We ran HSE on a Si-on-Ge substitution neighboring an Y-on-Ge substitution in α-quartz germania (remark: Si_Ge–Y_Ge can rearrange into a lower defect; Y_Ge can rearrange into a lower defect) and found that its pair binding energy for Si_Ge^0 + Y_Ge^0 -> (Si_Ge–Y_Ge)^0 (energy cost of separating the pair) is 0.11 eV and its pair binding energy for Si_Ge^0 + Y_Ge^-1 -> (Si_Ge–Y_Ge)^-1 (energy cost of separating the pair) is 0.06 eV.